First-principles data

Task: estimate the OFR2 result for WRu2Ag (space group Ama2).
Answer: cell volume V (Z = 4) 232.7 Å³ and volume per atom 14.54 Å³

Q: What does PBE give for orthorhombic V$_2$SiGe (space group Pmmm)?
A: The cell volume V is 55.33 Å³ and the number of formula units Z is 1.